First-principles data

## monoclinic BCa₂ClO₃ (space group P2₁/c, monoclinic), free holes
r2SCAN with spin–orbit coupling results
remark: The holes are so heavy that they may hop rather than move in bands, which the calculation assumes
maximum S²σ/τ at 300 K: 8.9 ×10¹⁰ W/(m K² s)
maximum S²σ/τ at 600 K: 12 ×10¹⁰ W/(m K² s)
maximum S²σ/τ at 900 K: 11 ×10¹⁰ W/(m K² s)